Compound; Symmetry; System; Theory; Remark; Result
rock-salt ErP; -; hole transport; HSE06; -; "Seebeck coefficient at 900 K (doping 1e+18 per cm³) -14 μV/K; Seebeck coefficient at 900 K (doping 1e+19 per cm³) -13 μV/K; Seebeck coefficient at 900 K (doping 1e+20 per cm³) -8 μV/K; Seebeck coefficient at 900 K (doping 1e+21 per cm³) 36 μV/K"
BaO6Sc2Sr2; I4/mmm; hole transport; HSE06 with spin–orbit coupling; -; "Seebeck coefficient at 900 K (doping 1e+18 per cm³) 744 μV/K; Seebeck coefficient at 900 K (doping 1e+19 per cm³) 546 μV/K; Seebeck coefficient at 900 K (doping 1e+20 per cm³) 349 μV/K; Seebeck coefficient at 900 K (doping 1e+21 per cm³) 168 μV/K"
AgMgInSe3; Cm; electrons; HSE06 with spin–orbit coupling; -; "Seebeck coefficient at 900 K (doping 1e+18 per cm³) -401 μV/K; Seebeck coefficient at 900 K (doping 1e+19 per cm³) -213 μV/K; Seebeck coefficient at 900 K (doping 1e+20 per cm³) -77 μV/K"
Ba3Zn3(TeO6)(PO4)2; P321; electrons; HSE06 with spin–orbit coupling; -; "Seebeck coefficient at 900 K (doping 1e+18 per cm³) -550 μV/K; Seebeck coefficient at 900 K (doping 1e+19 per cm³) -353 μV/K; Seebeck coefficient at 900 K (doping 1e+20 per cm³) -169 μV/K"
AuLaO3Sr; Cmcm; hole transport; HSE06 with spin–orbit coupling; -; "Seebeck coefficient at 900 K (doping 1e+18 per cm³) 794 μV/K; Seebeck coefficient at 900 K (doping 1e+19 per cm³) 596 μV/K; Seebeck coefficient at 900 K (doping 1e+20 per cm³) 398 μV/K; Seebeck coefficient at 900 K (doping 1e+21 per cm³) 204 μV/K"
tetragonal Br6Rb2Te; -; mobile electrons; r2SCAN with spin–orbit coupling; -; "Seebeck coefficient at 900 K (doping 1e+18 per cm³) -671 μV/K; Seebeck coefficient at 900 K (doping 1e+19 per cm³) -473 μV/K; Seebeck coefficient at 900 K (doping 1e+20 per cm³) -277 μV/K; Seebeck coefficient at 900 K (doping 1e+21 per cm³) -92 μV/K"
Ca2Sc2Si2O; I4/mmm; electrons; r2SCAN with spin–orbit coupling; The undoped crystal's own electrons and holes change the coefficient by 10 μV/K or more up to 10²⁰ per cm³ at 300 K, up to 10²¹ at 600 K and up to 10²¹ at 900 K, and the second set's often at heavier doping and lower temperature too. Those values hang on the overlap, and on giving electrons and holes the same relaxation time. r2SCAN can close a real gap; "Seebeck coefficient at 900 K (doping 1e+18 per cm³) -5 μV/K; Seebeck coefficient at 900 K (doping 1e+19 per cm³) -6 μV/K; Seebeck coefficient at 900 K (doping 1e+20 per cm³) -12 μV/K; Seebeck coefficient at 900 K (doping 1e+21 per cm³) -34 μV/K"
CaGeO3 wollastonite; P-1; hole transport; HSE06 with spin–orbit coupling; The holes are so heavy that they may hop rather than move in bands, which the calculation assumes; "Seebeck coefficient at 900 K (doping 1e+18 per cm³) 827 μV/K; Seebeck coefficient at 900 K (doping 1e+19 per cm³) 629 μV/K; Seebeck coefficient at 900 K (doping 1e+20 per cm³) 431 μV/K; Seebeck coefficient at 900 K (doping 1e+21 per cm³) 234 μV/K"
D022 Al3Ta; I4/mmm; mobile electrons; HSE06 with spin–orbit coupling; -; "Seebeck coefficient at 900 K (doping 1e+18 per cm³) 0 μV/K; Seebeck coefficient at 900 K (doping 1e+19 per cm³) -1 μV/K; Seebeck coefficient at 900 K (doping 1e+20 per cm³) -5 μV/K; Seebeck coefficient at 900 K (doping 1e+21 per cm³) -37 μV/K"
C2O4Sn; C2/c; hole transport; HSE06 with spin–orbit coupling; -; "Seebeck coefficient at 900 K (doping 1e+18 per cm³) 817 μV/K; Seebeck coefficient at 900 K (doping 1e+19 per cm³) 619 μV/K; Seebeck coefficient at 900 K (doping 1e+20 per cm³) 420 μV/K; Seebeck coefficient at 900 K (doping 1e+21 per cm³) 218 μV/K"
B4Ba5F2O10; C2/c; mobile electrons; HSE06 with spin–orbit coupling; -; "Seebeck coefficient at 900 K (doping 1e+18 per cm³) -631 μV/K; Seebeck coefficient at 900 K (doping 1e+19 per cm³) -434 μV/K; Seebeck coefficient at 900 K (doping 1e+20 per cm³) -244 μV/K; Seebeck coefficient at 900 K (doping 1e+21 per cm³) -76 μV/K"
KTlO; C2/m; holes; HSE06 with spin–orbit coupling; -; "Seebeck coefficient at 900 K (doping 1e+18 per cm³) 744 μV/K; Seebeck coefficient at 900 K (doping 1e+19 per cm³) 546 μV/K; Seebeck coefficient at 900 K (doping 1e+20 per cm³) 349 μV/K; Seebeck coefficient at 900 K (doping 1e+21 per cm³) 160 μV/K"
MgP2; P4_32_12; mobile electrons; r2SCAN with spin–orbit coupling; -; "Seebeck coefficient at 900 K (doping 1e+18 per cm³) -656 μV/K; Seebeck coefficient at 900 K (doping 1e+19 per cm³) -458 μV/K; Seebeck coefficient at 900 K (doping 1e+20 per cm³) -264 μV/K; Seebeck coefficient at 900 K (doping 1e+21 per cm³) -103 μV/K"
Ca6GeO8; Fm-3m; mobile electrons; r2SCAN with spin–orbit coupling; -; "Seebeck coefficient at 900 K (doping 1e+18 per cm³) -528 μV/K; Seebeck coefficient at 900 K (doping 1e+19 per cm³) -331 μV/K; Seebeck coefficient at 900 K (doping 1e+20 per cm³) -151 μV/K"
Ag4Sb2Sr; R-3m; mobile electrons; r2SCAN with spin–orbit coupling; The undoped crystal's own electrons and holes change the coefficient by 10 μV/K or more up to 10²¹ per cm³ at 300 K, up to 10²¹ at 600 K and up to 10²¹ at 900 K, and the second set's often at heavier doping and lower temperature too. Those values hang on the overlap, and on giving electrons and holes the same relaxation time. r2SCAN can close a real gap. HSE06 gives these bands no gap; "Seebeck coefficient at 900 K (doping 1e+18 per cm³) -28 μV/K; Seebeck coefficient at 900 K (doping 1e+19 per cm³) -28 μV/K; Seebeck coefficient at 900 K (doping 1e+20 per cm³) -30 μV/K; Seebeck coefficient at 900 K (doping 1e+21 per cm³) -35 μV/K"
B1 SbSc; -; hole transport; r2SCAN with spin–orbit coupling; The undoped crystal's own electrons and holes change the coefficient by 10 μV/K or more up to 10²¹ per cm³ at 300 K, up to 10²¹ at 600 K and up to 10²¹ at 900 K, and the second set's often at heavier doping and lower temperature too. Those values, of which some even have their sign reversed, hang on the overlap, and on giving electrons and holes the same relaxation time. r2SCAN can close a real gap. HSE06 gives these bands no gap; "Seebeck coefficient at 900 K (doping 1e+18 per cm³) -14 μV/K; Seebeck coefficient at 900 K (doping 1e+19 per cm³) -13 μV/K; Seebeck coefficient at 900 K (doping 1e+20 per cm³) -13 μV/K; Seebeck coefficient at 900 K (doping 1e+21 per cm³) -1 μV/K"